[r2SCAN] lautite (AsCuS) in Pnma, at 600 kelvin: heat-carrier mean free path (median) = 70 nm, v_median of heat-carrying phonons = 2.4 km/s, median phonon lifetime (heat-carrying modes) = 22 ps
[r2SCAN] AsPd7 in Fm-3m: plasma frequency ω_p = 3.30 eV, root-mean-square Fermi velocity = 2.20 ×10⁵ m/s, product of electrical resistivity ρ and carrier mean free path λ = 11.2 ×10⁻¹⁶ Ω m², spin polarisation of the current = -24 %